Computed values

| crystal | symmetry | case | theory | remark | result |
|---|---|---|---|---|---|
| Rb3MnO3 (rubidium manganese oxide) | P2_1/c, no. 14 | - | r2SCAN+U | - | band gap pressure coefficient 83.5 meV/GPa; computed derivative of the band gap with respect to ln V -3.19 eV; computed direct band gap deformation potential ∂E_g,dir/∂ln V -3.19 eV; slope of ln(magnetic moment) vs. ln(volume) 0.11; B 38.2 GPa |
| intermetallic Hf5FeRh4 | P4/mmm, no. 123 | - | r2SCAN | - | bulk modulus B_0 176 GPa |
| NbMn2B4 (niobium manganese boride) | Immm, no. 71 | - | r2SCAN | - | interband ε_2 at 0.5 eV 41; interband ε_2 at 0.75 eV 35; interband ε_2 at 1 eV 34; interband ε_2 at 1.25 eV 31; interband ε_2 at 1.5 eV 29; interband ε_2 at 2 eV 24 |
| AgHgI2 (silver mercury iodide) | P-1, no. 2 | - | r2SCAN+rVV10 | - | hole density-of-states effective mass 2.0 m₀; effective DOS N_v (T = 300 K) 7e+19 cm⁻³; VB1–VB2 splitting 0.14 eV |
| Na2SnSbI | R3m, no. 160 | - | HSE06+D3 | - | computed band gap 1.38 eV |
| InWOF2 | P4/mmm, no. 123 | - | r2SCAN+U | - | energy above hull (E_hull) 460 meV per atom; calculated density 7.80 g/cm3 |
| triclinic CuWO4 | P-1 | (001) surface, ending in O over CuO | r2SCAN | - | unoccupied surface-state depth (E_c − E_ss) 0.27 eV; directionally averaged tensile surface stress 1.3 N/m |
| MgFeRhPt | F-43m | - | r2SCAN | - | intraband plasma frequency 4.80 eV; Fermi-surface rms average of v_F 3.78 ×10⁵ m/s; ρ_0λ product 12.7 ×10⁻¹⁶ Ω m²; current spin polarization 71 % |
| Hf2SiGe | Pmn21 | - | r2SCAN | - | formation energy from the elements -0.76 eV per atom |
| B19 VPt | Pmma, no. 51 | +1.2% [100] uniaxial strain | TM | doubtful: the average over energy may be far from the value at the Fermi level itself, and can even change the other way | N(E) within ~0.2 eV of E_F 1.005 states/eV per atom |
| CoPS3 | C2/m, no. 12 | - | r2SCAN+rVV10 | - | computed band gap 0.85 eV |
| CeHf3O8 (cerium hafnium oxide) | P-1, no. 2 | at a temperature of 300 K | r2SCAN | - | frequency at 50% cumulative lattice thermal conductivity 60 cm⁻¹; frequency at 90% cumulative lattice thermal conductivity 301 cm⁻¹ |
| Ta2NbWS6 | R3 | - | PET-OMAD-S (machine-learned potential) | - | lowest zone-center optical phonon frequency (negative if imaginary) 107.1 cm⁻¹ |
| intermetallic FeCo2Pd2Pt | Amm2, no. 38 | - | r2SCAN | - | modulus of rigidity 61 GPa; Young's modulus (Y) 166 GPa |
| a-Si40N40O20 | - | O antisite on the N site (O(N)) | HSE06 | this method failed its lab check in oxides; a learned potential made the glass; the carrier often lies away from the defect | standard deviation of the (+1/-1) charge transition level above the VBM across sites 0.48 eV |
| C14H14N2NiO5S2 | P-1, no. 2 | - | r2SCAN+rVV10 | - | energy above hull (E_hull) 205 meV per atom; atomisation energy per atom 4.94 eV per atom; calculated density 1.81 g/cm3 |
| Sb3AsS6 | Pmc2_1, no. 26 | - | HSE06 with spin–orbit coupling | - | intrinsic Seebeck coefficient at 900 K -490 μV K⁻¹ |
| ZnBeSe2 (zinc beryllium selenide) | Cm, no. 8 | p-type transport | HSE06 with spin–orbit coupling | - | maximum PF/τ at 300 K with a Seebeck coefficient of at least 100 μV/K in magnitude 5.5 ×10¹⁰ W/(m K² s); maximum PF/τ at 600 K with a Seebeck coefficient of at least 100 μV/K in magnitude 23 ×10¹⁰ W/(m K² s) |
| Sc2OSe2 | C2/m, no. 12 | negative charge carriers (e⁻) | r2SCAN with spin–orbit coupling | - | maximum power factor divided by relaxation time at 300 K 6.4 ×10¹⁰ W/(m K² s); maximum power factor divided by relaxation time at 600 K 17 ×10¹⁰ W/(m K² s); maximum power factor divided by relaxation time at 900 K 28 ×10¹⁰ W/(m K² s) |
| La6SiAs2Te3 | C2/m, no. 12 | - | r2SCAN+rVV10 | - | interband ε_2 at 3 eV 7.5; interband ε_2 at 5 eV 8.8 |
| SrTaNO2 | Pmc21 | +2% uniaxial strain along [010] | TPSS | - | electron effective mass 0.56 m₀ |
| K4U3PuO12 | C2/m | - | r2SCAN+U | - | size of the spin moment per plutonium atom with spin-orbit interaction included 3.38 μ_B |
| InGaN2 | I-42d | N vacancy, in equilibrium with the phases into which the crystal would decompose | r2SCAN with HSE06 band edges | further charges may be stable | formation energy at the VBM for charge state +3 -0.36 eV; formation energy at the VBM for charge state +2 -0.14 eV; formation energy at the VBM for charge state +1 0.17 eV; formation energy at the VBM for charge state 0 1.66 eV |
| Ca2BiO2(AsO4) | Cmc2_1, no. 36 | H in an interstitial position (H(i)), in the growth limit that most favours this defect | r2SCAN with HSE06 band edges | - | formation energy at the VBM for charge state +1 -1.13 eV; formation energy at the VBM for charge state 0 2.40 eV; formation energy at the VBM for charge state -1 4.76 eV |